formula, space group, theory, result
Pd₆Ag₅Sn, "P2/m, #10", DFT-r2SCAN, interband ε2 at 3 eV 8.8; interband ε2 at 5 eV 4.7
Sc4RuPt3, I4/mmm, DFT-r2SCAN, interband ε2 at 3 eV 7.9; interband ε2 at 5 eV 14
NbMnCoRu, "F4̄3m, #216", DFT-r2SCAN, interband ε2 at 0.5 eV 76; interband ε2 at 0.75 eV 39; interband ε2 at 1 eV 34; interband ε2 at 1.25 eV 25; interband ε2 at 1.5 eV 25; interband ε2 at 2 eV 29
Sr₃Ag₂In₇, "R3̄m, #166", DFT-r2SCAN, interband ε2 at 3 eV 9.5; interband ε2 at 5 eV 3.6
La₃Pd₇Ga₄, "C2/m, #12", DFT-r2SCAN, interband ε2 at 3 eV 13; interband ε2 at 5 eV 6.6
ZnGa₆Sn, "P1̄, #2", DFT-r2SCAN, interband ε2 at 3 eV 11; interband ε2 at 5 eV 1.8
Y2ScSe4, Imma, r2SCAN+rVV10, interband ε2 at 0.5 eV 0.90; interband ε2 at 0.75 eV 0.50; interband ε2 at 1 eV 0.48; interband ε2 at 1.25 eV 0.38; interband ε2 at 1.5 eV 0.76; interband ε2 at 2 eV 0.84
ScIrGa2, Cmcm, DFT-r2SCAN, interband ε2 at 3 eV 13; interband ε2 at 5 eV 8.9
Ca₂PtIn, "P4/mmm, #123", DFT-r2SCAN, interband ε2 at 3 eV 4.7; interband ε2 at 5 eV 3.7
PaCoAl, P-62m, DFT-r2SCAN, interband ε2 at 3 eV 21; interband ε2 at 5 eV 10
VW₇, "R3̄m, #166", DFT-r2SCAN, interband ε2 at 0.5 eV 20; interband ε2 at 0.75 eV 25; interband ε2 at 1 eV 30; interband ε2 at 1.25 eV 31; interband ε2 at 1.5 eV 30; interband ε2 at 2 eV 25
Mg₁₄ZnGa, "P6̄m2, #187", DFT-r2SCAN, interband ε2 at 0.5 eV 153; interband ε2 at 0.75 eV 148; interband ε2 at 1 eV 71; interband ε2 at 1.25 eV 55; interband ε2 at 1.5 eV 35; interband ε2 at 2 eV 12